Calculated properties

tetragonal intermetallic Mg2Pd5Au (#139) by r2SCAN meta-GGA -> states at the Fermi level 0.81 per eV per atom
Ti2RhIr5 (Pbam) by r2SCAN meta-GGA -> states at the Fermi level 0.72 per eV per atom
Ti4W2C3P3 (C2/c) by r2SCAN meta-GGA -> states at the Fermi level 0.32 per eV per atom
trigonal yttrium scandium sulfide (Y2Sc3S4) (#164) by r2SCAN meta-GGA -> states at the Fermi level 0.65 per eV per atom
cubic intermetallic Ta2VW (#225) by r2SCAN meta-GGA -> states at the Fermi level 0.72 per eV per atom
orthorhombic intermetallic Zr6NbIn5 (#65) by r2SCAN meta-GGA -> states at the Fermi level 0.64 per eV per atom
Ir5ZnAl4 (P4/mmm) by r2SCAN meta-GGA -> states at the Fermi level 0.13 per eV per atom
tetragonal intermetallic MnAu3Zn2 (#123) by r2SCAN meta-GGA -> states at the Fermi level 0.29 per eV per atom
tetragonal intermetallic Au5Zn (#123) by r2SCAN meta-GGA -> states at the Fermi level 0.26 per eV per atom
orthorhombic intermetallic Ta11Ru (#71) by r2SCAN meta-GGA -> states at the Fermi level 0.98 per eV per atom
orthorhombic intermetallic Ba11Sr3 (#71) by r2SCAN meta-GGA -> states at the Fermi level 0.81 per eV per atom
orthorhombic intermetallic Pd5Au6In (#65) by r2SCAN meta-GGA -> states at the Fermi level 0.39 per eV per atom
rhombohedral intermetallic Ba4Pd3 (#166) by r2SCAN meta-GGA -> states at the Fermi level 0.41 per eV per atom
rhombohedral scandium hafnium zirconium nitride (ScHf3Zr4N8) (#166) by r2SCAN meta-GGA -> states at the Fermi level 0.31 per eV per atom
trigonal intermetallic Mg6RhIr2 (#164) by r2SCAN meta-GGA -> states at the Fermi level 0.31 per eV per atom
tetragonal titanium gallium antimonide (Ti2GaSb3) (#115) by r2SCAN meta-GGA -> states at the Fermi level 0.42 per eV per atom
orthorhombic intermetallic Ti3Ga (#59) by r2SCAN meta-GGA -> states at the Fermi level 0.67 per eV per atom
cubic lanthanum copper rhodium oxide (LaCu3Rh4O12) (#204) by r2SCAN+U -> states at the Fermi level 0.15 per eV per atom
trigonal BaSbTeO6 (#149) by r2SCAN meta-GGA -> states at the Fermi level 0.32 per eV per atom
orthorhombic intermetallic Ti3Al5 (#65) by r2SCAN meta-GGA -> states at the Fermi level 0.53 per eV per atom
TmCrB4 (Pbam) by r2SCAN meta-GGA -> states at the Fermi level 0.034 per eV per atom
orthorhombic yttrium rhodium boride (YRh2B2) (#70) by r2SCAN meta-GGA -> states at the Fermi level 0.39 per eV per atom
orthorhombic intermetallic BaMgRhIn3 (#51) by r2SCAN meta-GGA -> states at the Fermi level 0.58 per eV per atom
SmPd3S4 (Pm-3n) by r2SCAN meta-GGA -> states at the Fermi level 0.43 per eV per atom
tetragonal strontium gold silicide (SrAu3Si) (#107) by r2SCAN meta-GGA -> states at the Fermi level 0.36 per eV per atom
HfRh2Pt8 (C2/m) by r2SCAN meta-GGA -> states at the Fermi level 1.04 per eV per atom
CrNi3Sb4 (P-3m1) by r2SCAN meta-GGA -> states at the Fermi level 0.45 per eV per atom
monoclinic yttrium copper telluride (Y6CuTe5) (#12) by r2SCAN+rVV10 -> states at the Fermi level 0.29 per eV per atom
monoclinic intermetallic Zr2Fe3Ni4 (#12) by r2SCAN meta-GGA -> states at the Fermi level 0.71 per eV per atom
Hf2Ni9Ge (P4/mmm) by r2SCAN meta-GGA -> states at the Fermi level 0.15 per eV per atom
rhombohedral intermetallic YPt4CuAl2 (#166) by r2SCAN meta-GGA -> states at the Fermi level 0.42 per eV per atom
orthorhombic copper nickel platinum sulfide (CuNiPtS4) (#74) by r2SCAN meta-GGA -> states at the Fermi level 0.24 per eV per atom